First-principles data

formula, symmetry, case, functional, remark, result
Ta2VMo, Fm-3m, -, DFT (r2SCAN), -, Fermi-level density of states g(E_F) in the presence of SOC 0.76 per eV per atom
Cu2MnAlSe4, I-4, -, DFT (r2SCAN), -, total magnetic moment per atom 0.50 μB/atom
C21H25NO6, P1, -, r2SCAN+rVV10, -, E_hull 178 meV per atom; cohesive energy (E_coh) 4.84 eV/atom; density 1.35 g cm⁻³
C18H30CdN4O6S2, P-1, "(111)-oriented surface, terminated by 2 H, with OH (out of OH2), H (out of OH2) and C beneath", r2SCAN+rVV10, -, calculated E_g(surface) 2.91 eV
Li2La2Ti3O10, I4/mmm, "(103)-oriented surface, terminated by half a plane of TiO, with O beneath, from the bulk band edges", DFT (r2SCAN), -, surface ionization potential 6.11 eV
AlAs3S5Cl4, P2_1/m, -, r2SCAN+rVV10, -, effective hole mass parallel to a 2.4 m_e; hole effective mass along the b axis 5.6 m_e; hole effective mass perpendicular to the ab plane 31 m_e
Y2CI2, R-3m, "sheet, 1 layer", DFT (LDA), doubtful: it includes the strain energy of another functional's geometry, E_f -1.31 eV/atom
Cs3Ag3As2, R-3m, on the lattice of Cs3Ag3P2, DFT (r2SCAN), without LO-TO splitting, ω_max(Γ) 236 cm^-1
KIn2AlCl6, P-3m1, -, r2SCAN+rVV10, -, mean Bader basin volume V_Bader of K 21.2 Å^3; mean Bader basin volume V_Bader of In 31.2 Å^3; mean Bader basin volume V_Bader of Al 4.2 Å^3; mean Bader basin volume V_Bader of Cl 29.8 Å^3
Na2CdSn, P6_3/mmc, -, DFT (r2SCAN), -, mean Bader basin volume V_Bader of Na 11.3 Å^3; mean Bader basin volume V_Bader of Cd 35.4 Å^3; mean Bader basin volume V_Bader of Sn 51.0 Å^3
Y3Ga2SnGe, Cm, -, DFT (r2SCAN), -, E_f -0.82 eV/atom
Ag2CuSnS4, I-4, -, DFT (PBEsol), -, density of electronic states g(E) within roughly 0.4 eV on either side of the Fermi level 0.525 states/eV per atom
NbO/In2AsP(110) stack, -, -, r2SCAN with HSE06 band edges, this method failed its lab check, n-type barrier height -0.57 eV; p-type barrier height 1.32 eV
BiRuO4, C2/c, calculated at 300 K, DFT (r2SCAN), -, a-axis lattice thermal conductivity 5.8 W/(m·K); κ_lat (b axis) 4.3 W/(m·K); lattice thermal conductivity along the c axis 6.2 W/(m·K)
YbOsB2, Pnma, -, DFT (r2SCAN), -, orbital-resolved DOS at E_F for Yb 5d (eV⁻¹ per Yb atom) 0.098; orbital-resolved DOS at E_F for Yb 4f (eV⁻¹ per Yb atom) 0.48; orbital-resolved DOS at E_F for Os 5d (eV⁻¹ per Os atom) 0.18; orbital-resolved DOS at E_F for B 2p (eV⁻¹ per B atom) 0.046
HgZn2BeSe4, I-42m, (103)-oriented surface, r2SCAN+rVV10, -, surface formation energy 0.66 J/m^2
MnScCl6, C2, -, hybrid DFT (HSE06), -, calculated E_g (direct) 1.59 eV
BaCoGa, P4/nmm, -, r2SCAN+rVV10, -, real dielectric function ε_1(633 nm) -0.22; absorptive part ε_2 of the complex permittivity for 633 nm light 12
Pt3Si, Pnma, -, DFT (r2SCAN), "metallic, and in good metals electrons carry most of the heat", electronic contribution to the thermal conductivity at 300 K (Wiedemann–Franz law) 20 W/(m·K); bulk/shear modulus ratio 4.54; compressional wave velocity 4.08 km/s; v_t 1.68 km/s; Debye velocity 1.90 km/s; Debye temperature T_D 231 K; minimum phonon thermal conductivity 0.69 W/(m·K)
Ba2YScS5, Cmc2_1, calculated at 300 K, r2SCAN+rVV10, -, "median v_g (heat carriers, highest-κ direction) 1.7 km/s; median relaxation time τ of the heat carriers in the direction of maximum thermal conductivity 9.2 ps"
CuPN2, I-42d, -, r2SCANh, -, calculated band gap E_g 3.00 eV
LaCuTeS, P2_1/c, -, HSE06+SOC, -, intrinsic conductivity per unit relaxation time (σ/τ) at T = 600 K 0.00067 ×10¹⁸ per Ω m s; intrinsic conductivity per unit relaxation time (σ/τ) at T = 900 K 0.021 ×10¹⁸ per Ω m s
NaLuCu2P2, P-3m1, -, DFT (r2SCAN), -, occupied P 3p band centre relative to E_F -3.71 eV
Cu2U3Se7, P63, -, r2SCAN shifted to the HSE06 gap, -, "calculated excess of the optical onset over the energy gap 0.11 eV; E_onset (direct absorption, α = 10/μm) 1.32 eV; direct absorption coefficient at 589 nm 24 per μm; photovoltaic efficiency limit of a 0.5 μm film from direct optical transitions 26.9 %"